First-principles data

We ran r²SCAN on cubic copper(I) nitride and found that its unit cell volume is 54.32 Å³, its number of atoms in the cell is 4 and its volume per atom is 13.58 Å³. When hexagonal Ge1 Ir3 Si2 Ti3 (P-6, no. 174) is calculated with GGA-PBEsol, the conventional cell volume is 130.5 Å³ and the number of formula units Z is 1. When Co3Pd4Be5 (P4/mmm) is calculated with r²SCAN, the unit-cell volume (12 atoms) is 129.0 Å³ and the volume per atom is 10.75 Å³. When tetragonal Mo1 Pb1 Y1 (P4/nmm, no. 129) is calculated with SevenNet-l3i5 (machine-learned potential) (remark: doubtful: it relaxed to a cell whose proportions differ from the given one's by over 8%), the volume of the conventional unit cell (Z = 2) is 145.3 Å³. When tetragonal Ca1 S4 Sr3 (P4/mmm, no. 123) is calculated with MACE-MPA-0+D3(BJ) (machine-learned potential), the unit-cell volume is 206.6 Å³ and the number of formula units Z is 1. We ran SevenNet-0 (machine-learned potential) on orthorhombic Cl1 F3 Pd1 Rb2 (Amm2, no. 38) and found that its unit-cell volume is 335.2 Å³ and its number of atoms in the cell is 14. When monoclinic Cs3 Ho1 Se6 Tm2 (C2/m, no. 12) is calculated with r2SCAN+rVV10, the volume of the unit cell is 746.4 Å³ and the number of atoms in the cell is 24. We ran r²SCAN on monoclinic Al1 Bi2 Ga1 N5 Sc1 (Cm, no. 8) and found that its volume of the unit cell (20 atoms) is 296.4 Å³. When Ni6CoSi7 (P4/mmm) is calculated with HSE, the unit-cell volume is 151.7 Å³, the number of formula units Z is 1 and the volume per atom is 10.84 Å³. When monoclinic Ga1 In1 Se3 (P21/m, no. 11) is calculated with DFT-LDA, the volume of the conventional unit cell is 262.7 Å³ and the number of formula units Z is 2. We ran GGA-PBEsol on hexagonal Al2 Co3 Ru3 (P-6m2, no. 187) and found that its cell volume V is 99.13 Å³ and its number of formula units Z is 1. When rhombohedral Ge1 Se1 Sn1 Te1 (R3m, no. 160) is calculated with BEEF-vdW, the volume of the unit cell (hexagonal axes) is 361.7 Å³ and the number of formula units Z is 3. When monoclinic niobium pentafluoride (NbF5) (C2/m, no. 12) is calculated with r²SCAN, the unit cell volume (Z = 4) is 354.5 Å³. We ran r²SCAN on monoclinic Ba1 Li3 Sn2 (C2/m, no. 12) and found that its volume of the conventional unit cell is 600.0 Å³, its number of atoms in the cell is 24 and its volume per atom is 25.00 Å³. When rhombohedral Al3 As7 Ga1 In3 (R3m, no. 160) is calculated with r²SCAN, the conventional cell volume (hexagonal axes) is 1058 Å³, the number of formula units Z is 3 and the volume per atom is 25.19 Å³. We ran PET-MAD-S 1.6+D3(BJ) (machine-learned potential) on ZnSnN2 (R3m) and found that its volume of the conventional unit cell (hexagonal axes, 12 atoms) is 160.9 Å³. When monoclinic Al1 B1 N5 Sc3 (Cm, no. 8) is calculated with GGA-PBEsol, the unit cell volume (20 atoms) is 206.5 Å³. We ran r²SCAN on monoclinic Cu1 Nb1 Te2 (P21/m, no. 11) and found that its cell volume is 181.5 Å³ and its number of atoms in the cell is 8. When tetragonal O8 Pb1 Ti1 Zr2 (I-42m, no. 121) is calculated with r²SCAN, the unit cell volume is 276.0 Å³, the number of atoms in the cell is 24 and the volume per atom is 11.50 Å³. We ran r2SCAN+D4 on CuNbCl6 (R3) and found that its cell volume (hexagonal axes) is 589.4 Å³ and its number of formula units Z is 3. When calcite-type cadmium carbonate is calculated with SevenNet-0+D3(BJ) (machine-learned potential), the unit-cell volume (hexagonal axes) is 351.9 Å³ and the number of atoms in the cell is 30. We ran r²SCAN on tetragonal Ba1 Mn1 S4 (I-42d, no. 122) and found that its unit cell volume (Z = 4) is 650.2 Å³. When orthorhombic Al2 As3 In2 N1 (Amm2, no. 38) is calculated with r2SCAN+D3(BJ), the volume of the unit cell is 343.2 Å³ and the number of atoms in the cell is 16. When triclinic B3 Cs1 S5 (P1, no. 1) is calculated with r²SCAN, the conventional cell volume is 214.0 Å³, the number of atoms in the cell is 9 and the volume per atom is 23.78 Å³. We ran HSE on monoclinic Ag2 Se3 Si1 (C2/c, no. 15) and found that its unit cell volume is 611.3 Å³ and its number of atoms in the cell is 24. We ran GFN1-xTB (tight binding) on hexagonal S8 Ta1 W3 (P-6m2, no. 187) (remark: doubtful: it relaxed to a cell whose proportions differ from the given one's by over 8%) and found that its conventional cell volume is 203.9 Å³ and its number of atoms in the cell is 12. We ran GGA-PBE on tetragonal Ba2 Cu3 Mn1 Sb4 (P-4m2, no. 115) and found that its cell volume (Z = 1) is 253.1 Å³. We ran SevenNet-l3i5 (machine-learned potential) on tetragonal Al3 As2 P1 (I-4m2, no. 119) and found that its volume of the unit cell (12 atoms) is 269.7 Å³ and its volume per atom is 22.47 Å³. We ran MACE-MPA-0 (machine-learned potential) on tetragonal Al1 C1 Mn2 Sc1 (P4/mmm, no. 123) and found that its volume of the unit cell (Z = 1) is 65.89 Å³. We ran r²SCAN on monoclinic Ge2 P1 Sc6 Te3 (C2/m, no. 12) and found that its unit cell volume (Z = 2) is 548.9 Å³. When trigonal Fe2 La1 O9 Ru1 Sr2 (P-3m1, no. 164) is calculated with MACE-MPA-0 (machine-learned potential), the unit cell volume is 187.3 Å³ and the number of atoms in the cell is 15. When germanium (Ge) is calculated with PET-OMat-S (machine-learned potential), the unit cell volume (8 atoms) is 191.9 Å³ and the volume per atom is 23.99 Å³.